First-principles data

crystal & symmetry & functional & result \\
\hline
K2PbVCl8 & P2/m & r²SCAN+U+rVV10 & VB1–VB2 splitting in the spin channel of the VBM 0.08 eV \\
CuLi2Cl4 & C2/m & r²SCAN & VB1–VB2 splitting in the spin channel of the VBM 0.10 eV \\
Rb2TcI4Cl2 & C2/m & r²SCAN+rVV10 & VB1–VB2 splitting in the spin channel of the VBM 0.25 eV \\
VRuSrO6 & P3 & r²SCAN & VB1–VB2 splitting in the spin channel of the VBM 0.04 eV \\
Mn9Zn2O13 & P-1 & r²SCAN+U & VB1–VB2 splitting in the spin channel of the VBM 0.62 eV \\
MnLiGeO4 & Imma & r²SCAN+U & VB1–VB2 splitting in the spin channel of the VBM 1.70 eV \\
InGa2MoO6 & C2/c & r²SCAN+U & VB1–VB2 splitting in the spin channel of the VBM 0.55 eV \\
IrNd2K2O7 & R-3c & r²SCAN & VB1–VB2 splitting in the spin channel of the VBM 0.00 eV \\
Ca2Cu3O5 & Immm & r²SCAN & VB1–VB2 splitting in the spin channel of the VBM 0.10 eV \\
PaCuTlSe3 & Cmcm & r²SCAN+rVV10 & VB1–VB2 splitting in the spin channel of the VBM 0.00 eV \\
TiCoCs2S4 & Fddd & r²SCAN+rVV10 & VB1–VB2 splitting in the spin channel of the VBM 0.00 eV \\
Li3CeY2Te6 & C2/m & r²SCAN+rVV10 & VB1–VB2 splitting in the spin channel of the VBM 0.61 eV; depth of the opposite-spin valence-band top below the VBM 0.56 eV \\
LiCmPo2 & R-3m & r²SCAN+rVV10 & VB1–VB2 splitting in the spin channel of the VBM 0.00 eV \\
Cs2WI6 & Fm-3m & r²SCAN+U+rVV10 & VB1–VB2 splitting in the spin channel of the VBM 0.01 eV \\
InBa5Te6 & C2/m & r²SCAN+rVV10 & VB1–VB2 splitting in the spin channel of the VBM 0.64 eV \\
NpPa3Tl4O12 & Im-3m & r²SCAN & VB1–VB2 splitting in the spin channel of the VBM 0.40 eV \\
NbMnBa2O6 & Pnma & r²SCAN+U & VB1–VB2 splitting in the spin channel of the VBM 0.59 eV \\
NiMgP2O7 & P2_1/c & r²SCAN+U & VB1–VB2 splitting in the spin channel of the VBM 0.00 eV \\
Mo2MnRbO8 & C2/m & r²SCAN+U & VB1–VB2 splitting in the spin channel of the VBM 0.71 eV \\
CsSmMnSe3 & Cmcm & r²SCAN+rVV10 & VB1–VB2 splitting in the spin channel of the VBM 0.00 eV \\
NbGd3O7 & Pc & r²SCAN & VB1–VB2 splitting in the spin channel of the VBM 0.07 eV \\
C4H8MnN2O6 & C2/c & r²SCAN+U+rVV10 & VB1–VB2 splitting in the spin channel of the VBM 0.02 eV \\
RhCoAcO6 & P312 & r²SCAN+U & VB1–VB2 splitting in the spin channel of the VBM 0.09 eV \\
VNbO4 & Cmm2 & r²SCAN+U & VB1–VB2 splitting in the spin channel of the VBM 0.25 eV \\